ordered MgS0.8Se0.2 in R3m by DFT-PBEsol → unit cell volume (hexagonal axes) 697.4 Å³, number of atoms in the cell 30
MnFePdNi in P4mm by revTPSS → volume of the conventional unit cell 50.20 Å³, number of formula units Z 1